First-principles data

- orthorhombic MnMgO3 (Pnma, orthorhombic), absolute temperature 600 K: r2SCAN+U force from third-order IFCs as % of that from second-order IFCs at classical thermal displacements 19, percent 4-phonon contribution to τ⁻¹ of heat-carrying phonons 21, tunnelling contribution as a percentage of thermal conductivity 29
- Ca2ZnBiAs (P21/m), at 300 K: r2SCAN+rVV10 force from third-order IFCs as % of that from second-order IFCs at classical thermal displacements 22, percent 4-phonon contribution to τ⁻¹ of heat-carrying phonons 10, tunnelling contribution as a percentage of thermal conductivity 7
- orthorhombic GaLaOS2 (Pca21, orthorhombic), absolute temperature 600 K: DFT-r2SCAN force from third-order IFCs as % of that from second-order IFCs at classical thermal displacements 24, percent 4-phonon contribution to τ⁻¹ of heat-carrying phonons 9, tunnelling contribution as a percentage of thermal conductivity 11
- orthorhombic Y2CaS4 (Pnma, orthorhombic), absolute temperature 600 K: DFT-r2SCAN force from third-order IFCs as % of that from second-order IFCs at classical thermal displacements 25, percent 4-phonon contribution to τ⁻¹ of heat-carrying phonons 9, tunnelling contribution as a percentage of thermal conductivity 18